Simulation summary

Ag2AuSnTe4 [I-42m] by r2SCAN+rVV10 -> shear modulus 10.5 GPa, Young modulus 29.6 GPa, Poisson's ratio 0.40, volumetric mass density 6.80 g/cc, bulk modulus 50.6 GPa, universal elastic anisotropy index 1.3
DyNaSe2 [R-3m], missing selenium atom (VSe) by DFT-HSE06 (remark: further charges may be stable; 4f levels left out) -> (1+/2+) defect level above the top of the valence band 1.65 eV, (1+/2+) defect level below the bottom of the conduction band 0.97 eV, (0/1+) defect level above the top of the valence band 2.33 eV, (0/1+) defect level below the bottom of the conduction band 0.29 eV